Calculated properties

According to r2SCAN + spin-orbit coupling, n-type conduction in Na₂CdSn (space group P6₃/mmc, No. 194) (remark: The undoped crystal's own electrons and holes change the coefficient by 10 μV/K or more up to 10²⁰ per cm³ at 300 K, up to 10²⁰ at 600 K and up to 10²⁰ at 900 K, and the second set's often at heavier doping and lower temperature too. Those values, of which some even have their sign reversed, hang on the overlap, and on giving electrons and holes the same relaxation time. r2SCAN can close a real gap) has a S at carrier concentration 1e+18 cm⁻³ and T = 900 K of 4 μV/K, a S at carrier concentration 1e+19 cm⁻³ and T = 900 K of 1 μV/K, a S at carrier concentration 1e+20 cm⁻³ and T = 900 K of -23 μV/K and a S at carrier concentration 1e+21 cm⁻³ and T = 900 K of -84 μV/K.
According to DFT (PBEsol), NiAuSnSb (space group P3m1, No. 156) has a volume per atom of 19.5 A^3/atom.
According to DFT-LDA, the (100) surface of CaRuCuSi₂ (space group I4̄m2, No. 119) (8.0 Å slab) has a WF of 4.14 eV.
At the r2SCAN+U level, Ba₄MnRuO₈ (space group Cmmm, No. 65) shows an elastic modulus c44 of 40.5 GPa, an elastic modulus c55 of 7.7 GPa and an elastic modulus c66 of 40.4 GPa.